compound & space group & theory & result \\
\hline
SMoO6 & P4/mbm & PET-OMat-S (machine-learned potential) & unit-cell volume (16 atoms) 178.0 Å³ \\
Sr2ZrTiO6 & Pm & SevenNet-0 (machine-learned potential) & unit-cell volume 179.6 Å³; number of formula units Z 1 \\
tetragonal PtCu₄ & I4/m & r2SCAN+rVV10 & unit cell volume 121.8 Å³; number of atoms in the cell 10 \\
tetragonal TiNbCu & P4/nmm & r2SCAN meta-GGA & unit cell volume (6 atoms) 92.64 Å³ \\